Simulation summary

Calculations on beta-KSiH3 (Pnma) with DFT (r2SCAN) yield an average sound velocity v_m of 2.75 km s⁻¹, a maximum sound velocity over all directions of 4.58 km s⁻¹, a minimum sound velocity over all directions of 1.94 km s⁻¹, a characteristic acoustic impedance of the polycrystalline material of 6.2 MRayl and an amorphous limit of the lattice thermal conductivity at 300 K from the Cahill model of 0.76 W/m-K.